With LDA, we obtain for Rh3 Sb1 (space group Pm-3m) (+1.2% (001) biaxial strain) (remark: without LO-TO splitting) a highest zone-center phonon of 235 cm-1. With PET-OMAD-S (machine-learned potential), we obtain for Ag1 La2 Si2 (space group C2/m) (remark: without LO-TO splitting) a highest zone-center phonon of 381 cm-1. With SevenNet-l3i5 (machine-learned potential), we obtain for Ag1 Mo1 Pt2 (space group P4/mmm) (remark: without LO-TO splitting) a highest zone-center phonon of 246 cm-1. Calculations on Al1 As2 Ga2 N1 (space group I-4m2) (P = 5 GPa) with r2SCAN (remark: without LO-TO splitting) yield a highest zone-center phonon of 497 cm-1.